With r2SCAN meta-GGA, we obtain for cristobalite-type BPO4 (space group I-4) a ΔE_hull of 0.0 meV per atom, a crystal binding energy relative to isolated atoms of 5.97 eV/atom and a theoretical density of 2.79 g cm⁻³. Experiment gives it a density of 2.81 g/cm³. Calculations on electron carriers in ordered In0.5Al0.5S (space group C2/c) with HSE06 with spin–orbit coupling yield an absolute Seebeck coefficient S(T = 900 K) at doping level N = 1e+18 cm⁻³ of -444 μV K⁻¹, an absolute Seebeck coefficient S(T = 900 K) at doping level N = 1e+19 cm⁻³ of -289 μV K⁻¹ and an absolute Seebeck coefficient S(T = 900 K) at doping level N = 1e+20 cm⁻³ of -126 μV K⁻¹.